First-principles data

crystal & space group & method & result \\
\hline
orthorhombic VNiAs & #62 & r2SCAN+rVV10 & net magnetisation 0.00 μB per formula unit \\
GdCoSi3 & Pm-3m & r2SCAN & magnetic moment 0.00 μB/formula unit \\
SrAlO2F & P1 & r2SCAN & total spin moment 0.00 μB per formula unit \\
monoclinic La$_2$ZnNiO$_5$ & #10 & r2SCAN+U & magnetic moment per formula unit 0.00 μB \\
trigonal Ca$_{23}$GeSb$_8$(BO$_3$)$_8$ & #143 & r2SCANh & total magnetic moment per formula unit 0.00 μB \\
rhombohedral Ti$_2$CuAl$_3$ & #166 & r2SCAN & magnetic moment per formula unit 1.83 μB \\
rhombohedral LiGa$_2$ & #166 & r2SCAN & magnetic moment 0.00 μB per formula unit \\
monoclinic Fe$_2$CuAuP$_2$ & #11 & r2SCAN+rVV10 & total spin moment 0.2 μB per formula unit \\